First-principles data

Ca2NiSi2 (space group C2/m) / r²SCAN / average volume per atom 21 Å^3/atom
TaN(10-10) [P-62m]/orthorhombic Li3PO4(100) interface / r2SCAN+rVV10 (remark: this method failed a lab check: work of separation) / work of separation 1.46 J/m^2
Ag6BaZn6 (space group Immm, No. 71) / r²SCAN / Re(ε) at 633 nm -17 / ε2 at 633 nm 15
GeMg2N4Sn (120) (space group Pmn2_1, No. 31) / r2SCAN+rVV10 / surface energy γ 1.9 J/m^2
Cd2H8K3Rb (space group P-3m1, No. 164) / r²SCAN / mean Rb Bader volume 30.4 Å³ / mean K Bader volume 24.1 Å³ / mean Cd Bader volume 27.1 Å³ / mean H Bader volume 15.1 Å³
cubic Ni3Ge(100)/tetragonal Bi2O2Se(112) interface / r2SCAN+rVV10 / d_min (film–substrate) 1.98 Å
Au4ZnBi (space group P4/mmm) / r²SCAN / main component Vzz of the EFG tensor at Zn 1.06 ×10²¹ V/m² / quadrupole asymmetry parameter for zinc 0.00 / Zn quadrupolar coupling magnitude 3.13 MHz / highest-frequency Zn NQR line 0.940 MHz / main component Vzz of the EFG tensor at Bi 19.5 ×10²¹ V/m² / quadrupole asymmetry parameter for bismuth 0.00
B3Ir4Mg (space group Pmmm, No. 47) / r²SCAN / CIELAB lightness L* 69 / color coordinate a* 3 / b* value -3 / C*ab 4
sulvanite Cu3S4V (space group P-43m, No. 215), chlorine substitutional on sulfur (Cl_S), at the allowed chemical potentials that minimize its formation energy / r2SCAN with HSE06 band edges / formation energy for EF in the middle of the band gap 1.09 eV
beta-Ga2O3 (space group C2/m), interstitial Zn, in the growth that favours it most / r2SCAN with HSE06 band edges (remark: further charges may be stable) / formation energy at the VBM for charge state 0 5.08 eV
CuAu-ordered GaInP2 (space group P-4m2, No. 115), phosphorus antisite on the indium site (PIn) / DD-RSH-CAM / trap level Et − Ev (+/2+) 1.07 eV / trap depth Ec − Et (+/2+) 0.76 eV / trap level Et − Ev (0/+) 1.16 eV / trap depth Ec − Et (0/+) 0.67 eV / trap level Et − Ev (−/0) 1.77 eV / trap depth Ec − Et (−/0) 0.06 eV
AlAsGa2Se3 (010) (space group Cm, No. 8), AlAsGa2Se3-terminated, with AlAsGa2Se3 beneath, from the bulk band edges / r2SCAN+rVV10 / VBM depth below vacuum 5.3 eV
In2AlAs2Sb (space group I-4m2), at 4.5 GPa / r²SCAN / lowest q = 0 optical phonon frequency ν_opt (minus sign if imaginary) 36.59 cm^-1 / direction-averaged lattice contribution to the thermal conductivity at room temperature 9.157 W m⁻¹ K⁻¹ / κ_lat ⊥ c at room temperature 10.86 W m⁻¹ K⁻¹ / mean phonon thermal conductivity κph at room temperature, excluding phonon-isotope scattering 9.180 W m⁻¹ K⁻¹
Sr2FeHfO6 (space group Fm-3m) / r2SCAN+U / magnetic moment per atom 0.0 Bohr magnetons per atom
BaNbRhAs2 (space group I-4m2) / r²SCAN / main component Vzz of the EFG tensor at Ba -8.76 ×10²¹ V/m² / quadrupole asymmetry parameter for barium 0.00 / Ba quadrupolar coupling magnitude 50.0 MHz / highest-frequency Ba NQR line 25.0 MHz / main component Vzz of the EFG tensor at Nb 7.15 ×10²¹ V/m² / quadrupole asymmetry parameter for niobium 0.00
CrMo5Ta6 (space group Immm, No. 71) / r2SCAN+rVV10 / average volume per atom 16 Å^3/atom
CaHfO7Ti2 (space group P-1, No. 2), hafnium antisite on the calcium site (HfCa), lattice site 2i, frac. coords [0.25, 0.5, 0.5] / r2SCAN with HSE06 band edges (remark: further charges may be stable) / photoluminescence linewidth at room temperature for recombination of a valence-band hole with the defect in charge state +1 0.65 eV
Hf2N4NbV (space group P-1, No. 2), ordered P-1 structure with 80% unlike-atom pairs / PBEsol / formation energy per atom -1.6 eV atom⁻¹
tetragonal MgF2(100)/cubic NaF(100) interface / r2SCAN+rVV10 / work of separation 0.266 J/m^2 / d_min (film–substrate) 2.03 Å / interfacial dipole shift 1.80 eV
CuHg2BS4 (space group I-4), +1.5% uniaxial strain along [100] / r²SCAN / lowest q = 0 optical phonon frequency ν_opt (minus sign if imaginary) 34.10 cm^-1
Cu2GeTe4Tl2 (space group Fmm2, No. 42) / r²SCAN / magnetic moment per atom 0.0 Bohr magnetons per atom
AlAuZr (space group P6_3mc, No. 186) / r²SCAN / imaginary dielectric function ε2 (interband only) at 3 eV 13 / imaginary dielectric function ε2 (interband only) at 5 eV 11
C9H14N4O3 (space group Pc, No. 7) / r2SCAN with spin–orbit coupling / valence-band spin splitting Δv 0.00 meV / CB spin splitting 0.00 meV
AgGe2Sc2 (space group P4/mbm, No. 127) / r²SCAN / main component Vzz of the EFG tensor at Ge -10.9 ×10²¹ V/m² / quadrupole asymmetry parameter for germanium 0.18 / Ge quadrupolar coupling magnitude 51.4 MHz / highest-frequency Ge NQR line 8.55 MHz